Calculated properties

Formula	Space group	Functional	Result
Rh21NiPt2	#71	PBEsol	cell volume V (48 atoms) 648.9 Å³
CaCu5-type LaCo5	P6/mmm	PBEsol	unit cell volume (Z = 1) 83.41 Å³; volume per atom 13.90 Å³
Na2GeBr4	Cmmm	MS1	conventional cell volume (Z = 2) 424.9 Å³
Fe3Sb	#221	PBEsol	cell volume V (4 atoms) 53.50 Å³